Computed values

Task: estimate the r2SCAN with spin–orbit coupling result for p-type transport in Mg₂Sb₂Sr (P3̄m1, No. 164) (remark: The undoped crystal's own electrons and holes change the coefficient by 10 μV/K or more up to 10¹⁸ per cm³ at 900 K, and the second set's often at heavier doping and lower temperature too. Those values hang on the gap, and on giving electrons and holes the same relaxation time. r2SCAN usually makes a gap too narrow. HSE06 gives these bands a gap of 1.27 eV).
Answer: Seebeck coefficient at 600 K (doping 1e+18 per cm³) 534 μV/K, Seebeck coefficient at 600 K (doping 1e+19 per cm³) 338 μV/K, Seebeck coefficient at 600 K (doping 1e+20 per cm³) 158 μV/K and Seebeck coefficient at 600 K (doping 1e+21 per cm³) 51 μV/K

Q: What does HSE06 with spin–orbit coupling give for electrons in SrAl2(P2O7)2 (P-1)?
A: The Seebeck coefficient at 600 K (doping 1e+18 per cm³) is -524 μV/K, the Seebeck coefficient at 600 K (doping 1e+19 per cm³) is -328 μV/K, the Seebeck coefficient at 600 K (doping 1e+20 per cm³) is -148 μV/K and the Seebeck coefficient at 600 K (doping 1e+21 per cm³) is -40 μV/K.

Q: What does r2SCAN with spin–orbit coupling give for p-type transport in C₁₂H₈O₁₄Sr₂ (P1̄, No. 2)?
A: The Seebeck coefficient at 600 K (doping 1e+18 per cm³) is 700 μV/K, the Seebeck coefficient at 600 K (doping 1e+19 per cm³) is 502 μV/K, the Seebeck coefficient at 600 K (doping 1e+20 per cm³) is 304 μV/K and the Seebeck coefficient at 600 K (doping 1e+21 per cm³) is 106 μV/K.

Task: estimate the r2SCAN with spin–orbit coupling result for p-type transport in C₄IrSc₃ (Immm, No. 71) (remark: The undoped crystal's own electrons and holes change the coefficient by 10 μV/K or more up to 10²¹ per cm³ at 300 K, up to 10²¹ at 600 K and up to 10²¹ at 900 K, and the second set's often at heavier doping and lower temperature too. Those values hang on the overlap, and on giving electrons and holes the same relaxation time. r2SCAN can close a real gap).
Answer: Seebeck coefficient at 600 K (doping 1e+18 per cm³) 15 μV/K, Seebeck coefficient at 600 K (doping 1e+19 per cm³) 15 μV/K, Seebeck coefficient at 600 K (doping 1e+20 per cm³) 15 μV/K and Seebeck coefficient at 600 K (doping 1e+21 per cm³) 13 μV/K

Q: What does r2SCAN with spin–orbit coupling give for p-type transport in ordered PbZr₀.₅Ti₀.₅O₃ (P4mm, No. 99)?
A: The Seebeck coefficient at 600 K (doping 1e+18 per cm³) is 591 μV/K, the Seebeck coefficient at 600 K (doping 1e+19 per cm³) is 393 μV/K, the Seebeck coefficient at 600 K (doping 1e+20 per cm³) is 204 μV/K and the Seebeck coefficient at 600 K (doping 1e+21 per cm³) is 70 μV/K.

Q: What does HSE06 with spin–orbit coupling give for holes in CuAl3Se5 (P1)?
A: The Seebeck coefficient at 600 K (doping 1e+18 per cm³) is 691 μV/K, the Seebeck coefficient at 600 K (doping 1e+19 per cm³) is 493 μV/K, the Seebeck coefficient at 600 K (doping 1e+20 per cm³) is 303 μV/K and the Seebeck coefficient at 600 K (doping 1e+21 per cm³) is 148 μV/K.

Task: estimate the r2SCAN with spin–orbit coupling result for p-type transport in O₄SbTa (Pnna, No. 52).
Answer: Seebeck coefficient at 600 K (doping 1e+18 per cm³) 765 μV/K, Seebeck coefficient at 600 K (doping 1e+19 per cm³) 566 μV/K, Seebeck coefficient at 600 K (doping 1e+20 per cm³) 368 μV/K and Seebeck coefficient at 600 K (doping 1e+21 per cm³) 172 μV/K

Task: estimate the HSE06 with spin–orbit coupling result for p-type transport in alpha-copper(I) gallium oxide.
Answer: Seebeck coefficient at 600 K (doping 1e+18 per cm³) 840 μV/K, Seebeck coefficient at 600 K (doping 1e+19 per cm³) 641 μV/K, Seebeck coefficient at 600 K (doping 1e+20 per cm³) 443 μV/K and Seebeck coefficient at 600 K (doping 1e+21 per cm³) 244 μV/K

Q: What does r2SCAN with spin–orbit coupling give for holes in Na4SnO3 (Cc)?
A: The Seebeck coefficient at 600 K (doping 1e+18 per cm³) is 708 μV/K, the Seebeck coefficient at 600 K (doping 1e+19 per cm³) is 510 μV/K, the Seebeck coefficient at 600 K (doping 1e+20 per cm³) is 314 μV/K and the Seebeck coefficient at 600 K (doping 1e+21 per cm³) is 128 μV/K.

Q: What does r2SCAN with spin–orbit coupling give for p-type transport in AuITe₂ (Pmma, No. 51) (remark: The undoped crystal's own electrons and holes change the coefficient by 10 μV/K or more up to 10²⁰ per cm³ at 300 K, up to 10²⁰ at 600 K and up to 10²⁰ at 900 K, and the second set's often at heavier doping and lower temperature too. Those values hang on the overlap, and on giving electrons and holes the same relaxation time. r2SCAN can close a real gap. HSE06 gives these bands no gap)?
A: The Seebeck coefficient at 600 K (doping 1e+18 per cm³) is 6 μV/K, the Seebeck coefficient at 600 K (doping 1e+19 per cm³) is 7 μV/K, the Seebeck coefficient at 600 K (doping 1e+20 per cm³) is 16 μV/K and the Seebeck coefficient at 600 K (doping 1e+21 per cm³) is 42 μV/K.

Task: estimate the r2SCAN with spin–orbit coupling result for p-type transport in AsDyS (Pnma, No. 62) (remark: The undoped crystal's own electrons and holes change the coefficient by 10 μV/K or more up to 10¹⁹ per cm³ at 300 K, up to 10¹⁹ at 600 K and up to 10²⁰ at 900 K, and the second set's often at heavier doping and lower temperature too. Those values, of which some even have their sign reversed, hang on the gap, and on giving electrons and holes the same relaxation time. r2SCAN usually makes a gap too narrow. In the DFT code and without spin-orbit coupling, HSE06 gives these bands a gap of 0.03 eV).
Answer: Seebeck coefficient at 600 K (doping 1e+18 per cm³) -69 μV/K, Seebeck coefficient at 600 K (doping 1e+19 per cm³) -15 μV/K and Seebeck coefficient at 600 K (doping 1e+20 per cm³) 66 μV/K

Q: What does r2SCAN with spin–orbit coupling give for holes in La2GeI2 (P-3m1) (remark: The undoped crystal's own electrons and holes change the coefficient by 10 μV/K or more up to 10¹⁹ per cm³ at 600 K and up to 10²⁰ at 900 K, and the second set's often at heavier doping and lower temperature too. Those values, of which some even have their sign reversed, hang on the gap, and on giving electrons and holes the same relaxation time. r2SCAN usually makes a gap too narrow. HSE06 gives these bands a gap of 0.55 eV)?
A: The Seebeck coefficient at 600 K (doping 1e+18 per cm³) is -169 μV/K, the Seebeck coefficient at 600 K (doping 1e+19 per cm³) is 428 μV/K, the Seebeck coefficient at 600 K (doping 1e+20 per cm³) is 369 μV/K and the Seebeck coefficient at 600 K (doping 1e+21 per cm³) is 175 μV/K.

Task: estimate the r2SCAN with spin–orbit coupling result for electrons as charge carriers in AuSmSn (P6₃mc, No. 186) (remark: The undoped crystal's own electrons and holes change the coefficient by 10 μV/K or more up to 10²¹ per cm³ at 300 K, up to 10²¹ at 600 K and up to 10²¹ at 900 K, and the second set's often at heavier doping and lower temperature too. Those values hang on the overlap, and on giving electrons and holes the same relaxation time. r2SCAN can close a real gap. In the DFT code and without spin-orbit coupling, HSE06 gives these bands no gap).
Answer: Seebeck coefficient at 600 K (doping 1e+18 per cm³) -19 μV/K, Seebeck coefficient at 600 K (doping 1e+19 per cm³) -20 μV/K, Seebeck coefficient at 600 K (doping 1e+20 per cm³) -28 μV/K and Seebeck coefficient at 600 K (doping 1e+21 per cm³) -56 μV/K

Task: estimate the HSE06 with spin–orbit coupling result for p-type transport in N₆Si₂Sr₅ (C2/c, No. 15).
Answer: Seebeck coefficient at 600 K (doping 1e+18 per cm³) 651 μV/K, Seebeck coefficient at 600 K (doping 1e+19 per cm³) 453 μV/K, Seebeck coefficient at 600 K (doping 1e+20 per cm³) 259 μV/K and Seebeck coefficient at 600 K (doping 1e+21 per cm³) 95 μV/K

Q: What does r2SCAN with spin–orbit coupling give for electrons as charge carriers in insizwaite (platinum dibismuthide) (remark: The undoped crystal's own electrons and holes change the coefficient by 10 μV/K or more up to 10²¹ per cm³ at 300 K, up to 10²¹ at 600 K and up to 10²¹ at 900 K, and the second set's often at heavier doping and lower temperature too. Those values, of which some even have their sign reversed, hang on the overlap, and on giving electrons and holes the same relaxation time. HSE06 gives these bands no gap)?
A: The Seebeck coefficient at 600 K (doping 1e+18 per cm³) is 12 μV/K, the Seebeck coefficient at 600 K (doping 1e+19 per cm³) is 11 μV/K, the Seebeck coefficient at 600 K (doping 1e+20 per cm³) is 8 μV/K and the Seebeck coefficient at 600 K (doping 1e+21 per cm³) is -28 μV/K.

Task: estimate the r2SCAN with spin–orbit coupling result for electrons as charge carriers in lanthanum ammonium sulfate (P2₁/m, No. 11) (remark: The electrons are so heavy that they may hop rather than move in bands, which the calculation assumes).
Answer: Seebeck coefficient at 600 K (doping 1e+18 per cm³) -871 μV/K, Seebeck coefficient at 600 K (doping 1e+19 per cm³) -673 μV/K, Seebeck coefficient at 600 K (doping 1e+20 per cm³) -474 μV/K and Seebeck coefficient at 600 K (doping 1e+21 per cm³) -274 μV/K

Task: estimate the r2SCAN with spin–orbit coupling result for electrons in Sr2CaBi2 (P-3m1) (remark: The undoped crystal's own electrons and holes change the coefficient by 10 μV/K or more up to 10¹⁸ per cm³ at 600 K and up to 10¹⁹ at 900 K, and the second set's often at heavier doping and lower temperature too. Those values hang on the gap, and on giving electrons and holes the same relaxation time. r2SCAN usually makes a gap too narrow. HSE06 gives these bands a gap of 0.32 eV).
Answer: Seebeck coefficient at 600 K (doping 1e+18 per cm³) -373 μV/K, Seebeck coefficient at 600 K (doping 1e+19 per cm³) -249 μV/K, Seebeck coefficient at 600 K (doping 1e+20 per cm³) -139 μV/K and Seebeck coefficient at 600 K (doping 1e+21 per cm³) -54 μV/K

Q: What does r2SCAN with spin–orbit coupling give for p-type transport in Ag₂CaF₆Pd (C2/m, No. 12) (remark: The undoped crystal's own electrons and holes change the coefficient by 10 μV/K or more up to 10¹⁸ per cm³ at 900 K, and the second set's often at heavier doping and lower temperature too. Those values hang on the gap, and on giving electrons and holes the same relaxation time. r2SCAN usually makes a gap too narrow. HSE06 gives these bands a gap of 3.35 eV; The holes are so heavy that they may hop rather than move in bands, which the calculation assumes)?
A: The Seebeck coefficient at 600 K (doping 1e+18 per cm³) is 817 μV/K, the Seebeck coefficient at 600 K (doping 1e+19 per cm³) is 619 μV/K, the Seebeck coefficient at 600 K (doping 1e+20 per cm³) is 420 μV/K and the Seebeck coefficient at 600 K (doping 1e+21 per cm³) is 219 μV/K.

Q: What does HSE06 with spin–orbit coupling give for holes in CsTaB2O6 (Pmn21)?
A: The Seebeck coefficient at 600 K (doping 1e+18 per cm³) is 790 μV/K, the Seebeck coefficient at 600 K (doping 1e+19 per cm³) is 592 μV/K, the Seebeck coefficient at 600 K (doping 1e+20 per cm³) is 393 μV/K and the Seebeck coefficient at 600 K (doping 1e+21 per cm³) is 195 μV/K.

Task: estimate the DFT-HSE06 result for electrons as charge carriers in Ag₄Bi₂O₅ (Pnna, No. 52).
Answer: Seebeck coefficient at 600 K (doping 1e+18 per cm³) -664 μV/K, Seebeck coefficient at 600 K (doping 1e+19 per cm³) -466 μV/K, Seebeck coefficient at 600 K (doping 1e+20 per cm³) -268 μV/K and Seebeck coefficient at 600 K (doping 1e+21 per cm³) -83 μV/K

Task: estimate the HSE06 with spin–orbit coupling result for electrons in Ba2PbUO6 (Fm-3m) (remark: The electrons are so heavy that they may hop rather than move in bands, which the calculation assumes).
Answer: Seebeck coefficient at 600 K (doping 1e+18 per cm³) -1014 μV/K, Seebeck coefficient at 600 K (doping 1e+19 per cm³) -817 μV/K, Seebeck coefficient at 600 K (doping 1e+20 per cm³) -619 μV/K and Seebeck coefficient at 600 K (doping 1e+21 per cm³) -426 μV/K

Task: estimate the HSE06 with spin–orbit coupling result for electrons as charge carriers in thallic phosphate (Cmcm, No. 63).
Answer: Seebeck coefficient at 600 K (doping 1e+18 per cm³) -446 μV/K, Seebeck coefficient at 600 K (doping 1e+19 per cm³) -252 μV/K and Seebeck coefficient at 600 K (doping 1e+20 per cm³) -93 μV/K

Task: estimate the r2SCAN with spin–orbit coupling result for p-type transport in Ba₅Bi₂O₂ (P4/mmm, No. 123) (remark: The undoped crystal's own electrons and holes change the coefficient by 10 μV/K or more up to 10¹⁸ per cm³ at 300 K, up to 10¹⁹ at 600 K and up to 10¹⁹ at 900 K, and the second set's often at heavier doping and lower temperature too. Those values hang on the gap, and on giving electrons and holes the same relaxation time. r2SCAN usually makes a gap too narrow. HSE06 gives these bands a gap of 0.16 eV).
Answer: Seebeck coefficient at 600 K (doping 1e+18 per cm³) 28 μV/K, Seebeck coefficient at 600 K (doping 1e+19 per cm³) 123 μV/K and Seebeck coefficient at 600 K (doping 1e+20 per cm³) 97 μV/K

Task: estimate the HSE06 with spin–orbit coupling result for p-type transport in Mg₂Nb₂O₇ (C2/m, No. 12).
Answer: Seebeck coefficient at 600 K (doping 1e+18 per cm³) 690 μV/K, Seebeck coefficient at 600 K (doping 1e+19 per cm³) 492 μV/K, Seebeck coefficient at 600 K (doping 1e+20 per cm³) 299 μV/K and Seebeck coefficient at 600 K (doping 1e+21 per cm³) 136 μV/K

Task: estimate the HSE06 with spin–orbit coupling result for holes in Ag2MgSnTe4 (I-42m).
Answer: Seebeck coefficient at 600 K (doping 1e+18 per cm³) 546 μV/K, Seebeck coefficient at 600 K (doping 1e+19 per cm³) 355 μV/K, Seebeck coefficient at 600 K (doping 1e+20 per cm³) 181 μV/K and Seebeck coefficient at 600 K (doping 1e+21 per cm³) 72 μV/K

Q: What does HSE06 with spin–orbit coupling give for p-type transport in CaCuTe₃Y (P2₁/m, No. 11)?
A: The Seebeck coefficient at 600 K (doping 1e+18 per cm³) is 566 μV/K, the Seebeck coefficient at 600 K (doping 1e+19 per cm³) is 371 μV/K, the Seebeck coefficient at 600 K (doping 1e+20 per cm³) is 192 μV/K and the Seebeck coefficient at 600 K (doping 1e+21 per cm³) is 50 μV/K.

Task: estimate the HSE06 with spin–orbit coupling result for electrons as charge carriers in Se₅Sr₆Te (C2/m, No. 12).
Answer: Seebeck coefficient at 600 K (doping 1e+18 per cm³) -574 μV/K, Seebeck coefficient at 600 K (doping 1e+19 per cm³) -377 μV/K, Seebeck coefficient at 600 K (doping 1e+20 per cm³) -188 μV/K and Seebeck coefficient at 600 K (doping 1e+21 per cm³) -51 μV/K

Q: What does HSE06 with spin–orbit coupling give for holes in Sr2NBr (R-3m) (remark: The holes are so heavy that they may hop rather than move in bands, which the calculation assumes)?
A: The Seebeck coefficient at 600 K (doping 1e+18 per cm³) is 926 μV/K, the Seebeck coefficient at 600 K (doping 1e+19 per cm³) is 728 μV/K, the Seebeck coefficient at 600 K (doping 1e+20 per cm³) is 529 μV/K and the Seebeck coefficient at 600 K (doping 1e+21 per cm³) is 332 μV/K.

Q: What does HSE06 with spin–orbit coupling give for electrons as charge carriers in BaFS₂Y (P4/mmm, No. 123)?
A: The Seebeck coefficient at 600 K (doping 1e+18 per cm³) is -493 μV/K, the Seebeck coefficient at 600 K (doping 1e+19 per cm³) is -298 μV/K and the Seebeck coefficient at 600 K (doping 1e+20 per cm³) is -126 μV/K.